Simulation summary

Within DFT-r2SCAN, orthorhombic Mn2GaAl (Pmmm, #47) is found to have a Fermi-level DOS projected onto Mn 3d orbitals (per eV per Mn atom) of 0.40, a Fermi-level DOS projected onto Ga 4s orbitals (per eV per Ga atom) of 0.006, a Fermi-level DOS projected onto Ga 4p orbitals (per eV per Ga atom) of 0.21 and a Fermi-level DOS projected onto Al 3p orbitals (per eV per Al atom) of 0.19. Within DFT-r2SCAN, Ba4B2ON4 (Cmce) is found to have a largest ωLO among the polar modes of 1746 1/cm. Within DFT-HSE06, cubic cadmium selenide (110) with an indium arsenide (110) overlayer, lattice match 2 (remark: this method missed its lab check) is found to have an Ev(InAs) - Ev(CdSe) of 0.92 eV and an Ec(InAs) - Ec(CdSe) of -0.19 eV. Within r2SCAN+rVV10, tetragonal CdAs2 (I4122, #98) is found to have a pressure dependence ∂νi/∂P of the highest-frequency vibration of 3.7 cm-1/GPa, a −d ln ω_max/d ln V of 0.68, a lowest mode Grüneisen parameter γi, excluding modes below 50 cm-1 of -0.7 and a K0 of 47 GPa. Within DFT-r2SCAN, Li5MgN4 (P4/m) is found to have a net magnetization of 0.00 μ_B/atom. Within DFT-r2SCAN, CaAl2 on InAlP2(001) is found to have a γ_int of -0.38 J/m2. Ti2HfNi (P4/mmm) was studied in DFT-r2SCAN, where its formation enthalpy equals -0.16 eV atom⁻¹. orthorhombic LaRhCu4 (Cmmm, #65) was studied in DFT-r2SCAN, where its elastic stiffness constant C11 equals 184 GPa, its elastic stiffness constant C12 equals 105 GPa, its elastic stiffness constant C13 equals 81.9 GPa, its elastic stiffness constant C22 equals 187 GPa, its elastic stiffness constant C23 equals 90.1 GPa and its elastic stiffness constant C33 equals 234 GPa. Within DFT-HSE06, tetragonal Sr12Ga14O33 (I-4, #82) is found to have a calculated E_gap of 2.39 eV. orthorhombic Y3Pt2Al3 (Pnma, #62) was studied in DFT-r2SCAN, where its N(EF) with SOC equals 0.73 per eV per atom and its E_coh (SOC) equals 5.15 eV atom⁻¹. the molybdenum disilicide/germanium (110) interface was studied in r2SCAN with HSE06 band edges, where its n-type barrier height equals 0.55 eV and its p-type barrier height equals 0.10 eV. Within BEEF-vdW, hexagonal Zr3CoNi2Zn3 (P-62m, #189) is found to have a net magnetization of 0.05 μ_B/atom.